Computed values

Formula, Symmetry, Case, Theory, Remark, Result
delafossite CuRhO2, -, -, PBEsol, -, heat of formation -0.7 eV per atom
Ga2SeS2, #8, -, r2SCAN+D4, -, mixing energy relative to Ga2S3 and Ga2Se3 in the Cm structure 3.415 meV per atom
Ni4Pt7, #2, -, r2SCAN, -, elastic stiffness C44 92.9 GPa; elastic stiffness C55 77.5 GPa; elastic stiffness C66 93.3 GPa; elastic stiffness C14 9.0 GPa; elastic stiffness C15 -21.9 GPa; elastic stiffness C16 6.3 GPa
Ca5Al2Si2N8, #60, -, r2SCAN, -, n(Al 3p) per atom summed over filled states 1.0; occupied Al 3p band center relative to the valence band maximum -3.17 eV; n(Si 3p) per atom summed over filled states 1.1; occupied Si 3p band center relative to the valence band maximum -4.16 eV; n(N 2p) per atom summed over filled states 4.7; occupied N 2p band center relative to the valence band maximum -2.32 eV
NbSn2, I4/mmm, "(100) surface, 7.3 Å film", r2SCAN+SOC, -, vacuum work function 4.3 eV
Li2MgZnH6, #146, -, PBEsol, -, low-frequency dielectric constant 14
rhombohedral LaSb5O12(10-11) with an α-GaGeTe(0001) overlayer, -, -, r2SCAN+rVV10 with HSE06 band edges, -, VBO (GaGeTe relative to LaSb5O12) 2.77 eV; CBO (GaGeTe relative to LaSb5O12) -1.13 eV
Tl3CrSb2Se6, C2/m, -, r2SCAN+rVV10, -, heat of formation -0.5 eV per atom
VFe3, Pm-3m, +1% uniaxial strain along [111], PBEsol, doubtful, lowest optical phonon frequency at Γ (imaginary shown as negative) 214.9 1/cm
ZnCuMo2O8, #2, -, r2SCAN0, -, magnetic moment per atom 0.1 μB/atom
Mg(HSO4)2 (magnesium hydrogen sulfate), #14, -, r2SCAN, -, m_e* 0.55 m_0
tetragonal Cu2CdSiTe4(001) on top of tetragonal InGaSb2(001) [zincblende (100)], -, -, r2SCAN+rVV10, -, work of separation per unit area 1.02 J/m^2; closest atomic contact across the interface 2.52 angstrom; interface dipole barrier -0.33 eV
ZnCoF6, R-3, "(10-11) surface, ending in half a plane of Zn over F, from the bulk band edges", HSE06, -, E_vac − E_CBM 8.0 eV
Y3Ni2Pd, P4/mmm, -, r2SCAN, -, resistivity–mean free path product along the worst axis 9.97 ×10⁻¹⁶ Ω m²
Li2La2Sb2S, #139, -, HSE06, -, theoretical E_gap 0.1 eV
ZnMnSiO4, Cmcm, -, r2SCAN+U, -, Curie-Weiss temperature θ_CW -88 K
KNiIrCl6, #149, -, r2SCAN+U+rVV10, -, electron effective mass in the ab plane 24 m_0; electron effective mass along the c axis 11 m_0
monoclinic Ta2Te3(20-1) on top of cubic ZnSe(110), -, -, r2SCAN+rVV10, -, closest atomic contact across the interface 3.51 angstrom; interface dipole barrier -0.07 eV
MgCd3Hg2S6, #156, +1.6% axial strain in the [11-20] direction, r2SCAN, -, lowest optical phonon frequency at Γ (imaginary shown as negative) 20.15 1/cm
MgY2Sn9, #123, -, r2SCAN, -, mean density of states in a window of roughly ±0.4 eV centred on E_F 0.436 states/eV per atom
Ba2AlNbO6 (barium aluminum niobate), #225, pressure: 1.5 GPa, HISS+SOC, -, theoretical smallest direct gap 5.198 eV
"amorphous germanium-arsenic-tellurium-selenium (15 at.% Ge, 20 at.% As, 20 at.% Te and 45 at.% Se)", -, -, r2SCAN+rVV10, a learned potential made the glass, mean Born charge of As 1.35 e; mean Born charge of Ge 2.46 e; mean Born charge of Se -1.31 e; mean Born charge of Te -0.25 e
NbMnRuIr, #216, -, HSE06, -, lowest optical phonon frequency at Γ (imaginary shown as negative) 186.6 1/cm
CdRh2Al, #225, -, PBEsol, -, lowest optical phonon frequency at Γ (imaginary shown as negative) 176.7 1/cm